Simulation summary

DFT (PBEsol) run on Cd4S3Se (I4/mmm), uniaxial [100] strain of +1% finished: lowest q = 0 optical phonon frequency ν_opt (minus sign if imaginary) = 44.13 cm⁻¹
EAM (force field) run on CoNi3Pd4 (R3m) finished: lowest q = 0 optical phonon frequency ν_opt (minus sign if imaginary) = 38.17 cm⁻¹